We ran evGW@r2SCAN on ordered Sn0.5Ge0.5Se2 [#17] (superlattice period 2 + 2) and found that its median energy of the optical transitions is 6.101 eV. When the lanthanum lutetium tungsten oxide La3LuW6O24 [#1] is calculated with r²SCAN, the median energy of the optical transitions is 8.429 eV and the energy of mixing from La2W3O12 and Lu2W3O12 in the C2/c structure is 7.263 meV/atom. When H6FeO3F3 [#160] is calculated with HSE (remark: not the ground state; doubtful: the result may have an error that comes from the set-up or the analysis), the median energy of the optical transitions is 15.39 eV.